Computed values

r2SCAN gives wurtzite BP an average electron effective mass of 0.34 m_0. Experimentally, BP (zincblende, F-43m) has an electron mass of 0.67 m_e (300 K).
LDA predicts that cooperite (PtS) (-0.75% [001] uniaxial strain) has an average electron effective mass of 1.09 m_0.
r2SCAN predicts that Al₄P₃As [#115] has an average electron effective mass of 0.31 m_0.
r²SCAN+D4 gives LuCuSe₂ [#62] an average electron effective mass of 0.58 m_0.
PBEsol gives ScIn2GaN4 [Cm] (at 7.5 GPa) an average electron effective mass of 0.16 m_0.
r2SCAN gives geikielite (MgTiO₃) [#148] (remark: doubtful) an average electron effective mass of 3.81 m_0.
PBEsol predicts that CuScO₂ [#166] (cell parameters taken from CuInO₂) (remark: doubtful) has an average electron effective mass of 0.77 m_0.
r2SCAN predicts that Be₂AlN₂Cl [#187] has an average electron effective mass of 0.56 m_0.